First-principles data

r2SCAN with HSE06 band edges predicts that interstitial Se in orthorhombic copper indium zirconium selenide (CuInZrSe3) (Cmcm) (remark: further charges may be stable) has a zero-phonon line energy E_ZPL for capture of a hole by the defect with charge -2 of 0.60 eV, an E_rel (h⁺ capture at q = -2) of 0.42 eV, an avg. phonon energy (h⁺ capture at q = -2) of 12 meV and a crossing-point barrier for nonradiative multiphonon hole capture by the center in charge state -2 of 0.02 eV.
r2SCAN+rVV10 gives trigonal AsTe (P-3m1) a calculated band gap with SOC of 0.00 eV.